Computed values

Task: estimate the DFT (r2SCAN) result for ScZrCoRh in F-43m.
Answer: electrons per atom (filled shells, Sc 3d) 1.8, band centre from the Fermi level (filled shells, Sc 3d) -2.38 eV, electrons per atom (filled shells, Zr 4d) 3.1, band centre from the Fermi level (filled shells, Zr 4d) -2.57 eV, electrons per atom (filled shells, Co 3d) 7.8 and band centre from the Fermi level (filled shells, Co 3d) -2.23 eV

Q: What does DFT (r2SCAN) give for Sc4Sb2AsTe in P2/m?
A: The electrons per atom (filled shells, Te 5p) is 4.6 and the band centre from the Fermi level (filled shells, Te 5p) is -4.36 eV.

Task: estimate the DFT (r2SCAN) result for Zr4SiC2Sb in P-6m2.
Answer: electrons per atom (filled shells, Zr 4d) 3.0, electrons per atom (filled shells, Si 3p) 2.8, band centre from the Fermi level (filled shells, Si 3p) -2.56 eV, electrons per atom (filled shells, C 2p) 3.3, band centre from the Fermi level (filled shells, C 2p) -3.32 eV and electrons per atom (filled shells, Sb 5s) 1.6

Task: estimate the r2SCAN+U result for Na3Cu2SbO6 in C2/m.
Answer: electrons per atom (filled shells, Cu 3d) 9.2, band centre from the valence band top (filled shells, Cu 3d) -3.18 eV, electrons per atom (filled shells, Sb 5s) 0.7, band centre from the valence band top (filled shells, Sb 5s) -7.82 eV, electrons per atom (filled shells, Sb 5p) 1.1 and band centre from the valence band top (filled shells, Sb 5p) -4.56 eV

Q: What does DFT (r2SCAN) give for LaAu2Sb in Pmmn?
A: The electrons per atom (filled shells, La 5d) is 2.2, the band centre from the Fermi level (filled shells, La 5d) is -2.87 eV, the electrons per atom (filled shells, La 4f) is 0.2, the band centre from the Fermi level (filled shells, La 4f) is -2.27 eV, the electrons per atom (filled shells, Au 5d) is 9.6 and the band centre from the Fermi level (filled shells, Au 5d) is -4.78 eV.

Q: What does DFT (r2SCAN) give for Ba3CaCu in Pm-3m?
A: The electrons per atom (filled shells, Ba 5p) is 6.0, the band centre from the Fermi level (filled shells, Ba 5p) is -14.62 eV, the electrons per atom (filled shells, Cu 3d) is 9.9 and the band centre from the Fermi level (filled shells, Cu 3d) is -3.26 eV.

Q: What does DFT (r2SCAN) give for AgAu4Zn2Al in R-3m?
A: The electrons per atom (filled shells, Al 3p) is 2.8 and the band centre from the Fermi level (filled shells, Al 3p) is -4.54 eV.

Task: estimate the r2SCAN+U result for YbNiO3 in P21/c.
Answer: electrons per atom (filled shells, O 2p) 5.0 and band centre from the valence band top (filled shells, O 2p) -3.05 eV

Task: estimate the DFT (r2SCAN) result for ZrTi2Ni3PdAs4 in Pm.
Answer: electrons per atom (filled shells, Pd 4d) 9.2, band centre from the Fermi level (filled shells, Pd 4d) -3.94 eV, electrons per atom (filled shells, As 4s) 1.6, band centre from the Fermi level (filled shells, As 4s) -12.26 eV, electrons per atom (filled shells, As 4p) 3.8 and band centre from the Fermi level (filled shells, As 4p) -4.40 eV

Task: estimate the DFT (r2SCAN) result for NaAsP2O8 in C2/m.
Answer: electrons per atom (filled shells, As 4s) 0.6, band centre from the valence band top (filled shells, As 4s) -12.02 eV, electrons per atom (filled shells, As 4p) 1.2, band centre from the valence band top (filled shells, As 4p) -8.24 eV, electrons per atom (filled shells, P 3p) 1.1 and band centre from the valence band top (filled shells, P 3p) -5.50 eV

Task: estimate the r2SCAN+rVV10 result for UHSBr in R3m.
Answer: electrons per atom (filled shells, U 6d) 2.5, electrons per atom (filled shells, U 5f) 2.8, band centre from the valence band top (filled shells, U 5f) -0.86 eV, electrons per atom (filled shells, H 1s) 1.0, band centre from the valence band top (filled shells, H 1s) -4.09 eV and electrons per atom (filled shells, S 3p) 4.3

Task: estimate the DFT (r2SCAN) result for LaNiRhSnAs in P4/nmm.
Answer: electrons per atom (filled shells, As 4s) 1.6, band centre from the Fermi level (filled shells, As 4s) -11.45 eV, electrons per atom (filled shells, As 4p) 3.6 and band centre from the Fermi level (filled shells, As 4p) -3.85 eV

Q: What does DFT (r2SCAN) give for K2TiSi6O15 in Cc?
A: The electrons per atom (filled shells, O 2p) is 5.2 and the band centre from the valence band top (filled shells, O 2p) is -2.81 eV.

Task: estimate the r2SCAN+U result for NpSnCl6 in R-3.
Answer: electrons per atom (filled shells, Np 6d) 2.1, electrons per atom (filled shells, Np 5f) 3.8, band centre from the valence band top (filled shells, Np 5f) -1.51 eV, electrons per atom (filled shells, Sn 5s) 1.9, band centre from the valence band top (filled shells, Sn 5s) -4.43 eV and electrons per atom (filled shells, Sn 5p) 1.2

Q: What does DFT (r2SCAN) give for Ba5Cu2In in I4/mcm?
A: The electrons per atom (filled shells, In 5p) is 3.5 and the band centre from the Fermi level (filled shells, In 5p) is -0.86 eV.

Q: What does DFT (r2SCAN) give for MnPt9In2 in P4/mmm?
A: The electrons per atom (filled shells, In 5p) is 2.1 and the band centre from the Fermi level (filled shells, In 5p) is -4.76 eV.